{"compound": "InSn4Se5", "space_group": "Immm", "method": "r2SCAN+rVV10", "energy above the convex hull [meV per atom]": 64, "cohesive energy per atom [eV/atom]": 3.45, "DOS(EF) [per eV per atom]": 0.17, "bare electronic specific heat coefficient γ [mJ/(mol K²)]": 4.0, "density [g/cm3]": 6.18, "formation energy E_f calculated with spin–orbit coupling (SOC) [eV/atom]": -0.440}
{"compound": "orthorhombic Zr₃Ti", "space_group": "No. 59", "method": "r2SCAN", "energy above the convex hull [meV per atom]": 44, "cohesive energy per atom [eV/atom]": 5.39, "DOS(EF) [per eV per atom]": 0.86, "bare electronic specific heat coefficient γ [mJ/(mol K²)]": 8.08, "density [g/cm3]": 6.09}
{"compound": "orthorhombic Zr₄Fe₃Rh", "space_group": "No. 47", "method": "r2SCAN", "energy above the convex hull [meV per atom]": 89, "cohesive energy per atom [eV/atom]": 5.52, "DOS(EF) [per eV per atom]": 0.77, "bare electronic specific heat coefficient γ [mJ/(mol K²)]": 14.56, "density [g/cm3]": 7.83}
{"compound": "Rh5Cu", "space_group": "Cm", "method": "r2SCAN", "energy above the convex hull [meV per atom]": 65, "cohesive energy per atom [eV/atom]": 5.12, "DOS(EF) [per eV per atom]": 1.40, "bare electronic specific heat coefficient γ [mJ/(mol K²)]": 19.74, "density [g/cm3]": 11.84}
{"compound": "monoclinic Au₆Zn₂Ga", "space_group": "No. 12", "method": "r2SCAN", "energy above the convex hull [meV per atom]": 46, "cohesive energy per atom [eV/atom]": 3.05, "DOS(EF) [per eV per atom]": 0.28, "bare electronic specific heat coefficient γ [mJ/(mol K²)]": 5.94, "density [g/cm3]": 15.26, "formation energy E_f calculated with spin–orbit coupling (SOC) [eV/atom]": -0.135}
{"compound": "tetragonal Ca₂Pd₄AlSn₃", "space_group": "No. 115", "method": "r2SCAN", "energy above the convex hull [meV per atom]": 72, "cohesive energy per atom [eV/atom]": 4.11, "DOS(EF) [per eV per atom]": 0.51, "bare electronic specific heat coefficient γ [mJ/(mol K²)]": 12.1, "density [g/cm3]": 6.90, "formation energy E_f calculated with spin–orbit coupling (SOC) [eV/atom]": -0.716}
{"compound": "orthorhombic LaIn", "space_group": "No. 63", "method": "r2SCAN", "energy above the convex hull [meV per atom]": 26, "cohesive energy per atom [eV/atom]": 3.80, "DOS(EF) [per eV per atom]": 0.42, "bare electronic specific heat coefficient γ [mJ/(mol K²)]": 1.98, "density [g/cm3]": 6.99}
{"compound": "Y2ScRu2", "space_group": "Immm", "method": "r2SCAN", "energy above the convex hull [meV per atom]": 45, "cohesive energy per atom [eV/atom]": 5.35, "DOS(EF) [per eV per atom]": 0.67, "bare electronic specific heat coefficient γ [mJ/(mol K²)]": 7.85, "density [g/cm3]": 6.57}